First-principles data

- MgNiO6H6 (space group #1): r²SCAN+rVV10 volume of the unit cell (Z = 1) 95.76 Å³
- Sn2Au2Ba (space group #129): DFT (r2SCAN) conventional cell volume 263.2 Å³, number of formula units Z 2
- SnIn3 (space group #194): DFT (r2SCAN) conventional cell volume (Z = 2) 213.3 Å³
- RuNi4Co (space group #12): DFT (r2SCAN) unit cell volume (12 atoms) 135.0 Å³
- AuPAsBr (space group #160): PET-OMAD-S+D3(BJ) (machine-learned potential) cell volume (hexagonal axes, 12 atoms) 271.2 Å³
- K3Ta2NbO9 (space group P4/mmm): SevenNet-l3i5 (machine-learned potential) conventional cell volume (Z = 1) 197.7 Å³
- PdTeSe (space group #198): DFT-PBEsol unit-cell volume 257.1 Å³, number of formula units Z 4, volume per atom 21.42 Å³
- Cu3PdHg2 (space group #164): hybrid DFT (HSE06) unit cell volume 92.04 Å³, number of atoms in the cell 6
- RbAg5Se3 (space group P4/nbm): r²SCANh unit cell volume (18 atoms) 413.5 Å³, volume per atom 22.97 Å³
- Nb8BiGd7O32 (space group #5): DFT (r2SCAN) unit cell volume (96 atoms) 1225 Å³
- K2IrH7 (space group Imm2): DFT (r2SCAN) volume of the conventional unit cell (20 atoms) 289.6 Å³
- GaScCaS4 (space group #74): DFT (r2SCAN) conventional cell volume 612.6 Å³, number of atoms in the cell 28, volume per atom 21.88 Å³
- MgSc2 (space group #12): DFT (r2SCAN) unit-cell volume (Z = 4) 291.6 Å³, volume per atom 24.30 Å³
- AuLiCs2F6 (space group #123): DFT (r2SCAN) cell volume V (Z = 1) 172.4 Å³, volume per atom 17.24 Å³
- SnIn2CdAs4 (space group #82): r²SCAN+rVV10 cell volume (Z = 2) 448.8 Å³
- MnP-type platinum silicide: DFT-PBE unit-cell volume (8 atoms) 123.7 Å³
- VTi3C2N2 (space group #99): DFT-PBEsol volume of the unit cell 74.47 Å³, number of atoms in the cell 8
- ZrSi3C2Ge2 (space group #156): rev-vdW-DF2 cell volume V 121.7 Å³, number of atoms in the cell 8
- VNbLaSrO6 (space group #4): DFT (r2SCAN) volume of the unit cell (Z = 2) 251.0 Å³
- SnSi3 (space group #166): r²SCAN+rVV10 volume of the conventional unit cell (hexagonal axes) 560.7 Å³, number of formula units Z 6
- RhRu3 (space group #25): DFT (r2SCAN) volume of the conventional unit cell 54.12 Å³, number of formula units Z 1
- MgCdSe2 (space group Pna21): r²SCAN+rVV10 volume of the conventional unit cell 434.9 Å³, number of formula units Z 4
- MoWO6 (space group #99): DFT (LDA) unit-cell volume (8 atoms) 108.8 Å³
- Zn2Cd3SeTe4 (space group #44): DFT-PBEsol cell volume V 606.3 Å³, number of formula units Z 2
- Mg2Ta3O8 (space group C2/m): MACE-MPA-0 (machine-learned potential) cell volume 307.8 Å³, number of atoms in the cell 26
- InAlSb2 (space group #115): DFT (r2SCAN) cell volume 128.6 Å³, number of formula units Z 1, volume per atom 32.16 Å³
- Ni3CaSr (space group #156): DFT (r2SCAN) unit cell volume 117.9 Å³, number of formula units Z 1
- K3TlTi2Nb2Te8 (space group P-3m1): DFT (r2SCAN) conventional cell volume (Z = 1) 465.4 Å³, volume per atom 29.09 Å³
- Zn(OH)F (space group Pnma): r²SCAN+rVV10 volume of the unit cell (Z = 4) 146.4 Å³
- Cd2SnSiAsSb3 (space group P1): HISS unit cell volume 242.2 Å³, number of atoms in the cell 8
- BiAlCa2O6 (space group #225): SevenNet-l3i5 (machine-learned potential) unit cell volume 502.1 Å³, number of atoms in the cell 40
- TiZr2HfO8 (space group #139): MACE-MPA-0 (machine-learned potential) unit-cell volume 259.8 Å³, number of formula units Z 2